DFT results

When HfTaTc2 (space group Fm-3m) is calculated with r²SCAN, the interband ε2 (3 eV) is 27 and the interband ε2 (5 eV) is 13.
When La8Sb5Se (space group I-4) is calculated with r2SCAN+rVV10, the elastic constant (C16) is -0.9 GPa.
When orthorhombic ordered Hg₀.₅Cd₀.₅Te (space group Pmn2₁) is calculated with r2SCAN + spin-orbit coupling (remark: The undoped crystal's own electrons and holes change the coefficient by 10 μV/K or more up to 10¹⁸ per cm³ at 300 K, up to 10¹⁹ at 600 K and up to 10²⁰ at 900 K, and the second set's often at heavier doping and lower temperature too. Those values, of which some even have their sign reversed, hang on the gap, and on giving electrons and holes the same relaxation time. r2SCAN usually makes a gap too narrow. HSE06 gives these bands a gap of 0.45 eV), the undoped conductivity over relaxation time (a, 300 K) is 0.096 ×10¹⁸ per Ω m s, the undoped conductivity over relaxation time (a, 600 K) is 0.60 ×10¹⁸ per Ω m s, the undoped conductivity over relaxation time (a, 900 K) is 1.4 ×10¹⁸ per Ω m s, the undoped conductivity over relaxation time (b, 300 K) is 0.083 ×10¹⁸ per Ω m s, the undoped conductivity over relaxation time (b, 600 K) is 0.53 ×10¹⁸ per Ω m s and the undoped conductivity over relaxation time (b, 900 K) is 1.2 ×10¹⁸ per Ω m s.
When rhombohedral ordered Mg₂Sn₀.₅Ge₀.₅ (space group R3̄m) is calculated with HSE, the calculated least direct gap is 0.73 eV, the calculated band gap with spin-orbit coupling is 0.12 eV and the calculated least direct gap with spin-orbit coupling is 0.57 eV.
When orthorhombic La₃Ni₂Sn₇ (space group Cmmm) (-2.4% uniaxial strain along [010]) is calculated with r²SCAN, the longest distance from La to its first shell of neighbours is 3.645 Å and the mean transverse strain is 0.624 %.
When rhombohedral MgCr₂SnSe₆ (space group R3) is calculated with r²SCAN, the magnetisation is 0.32 T.
We ran r2SCAN+U+rVV10 on tetragonal Tl₂AgCuCl₆ (space group I4/mmm) and found that its states at Fermi level with spin-orbit coupling is 0.16 per eV per atom.
We ran G0W0@HSE06 with spin-orbit coupling on tetradymite-type Sb₂Te₂Se and found that its inversion energy by G0W0 (negative if inverted) is 0.20 eV, its margin of the class by G0W0 is 0.20 eV and its lasting inversion energy by G0W0 is 0.20 eV.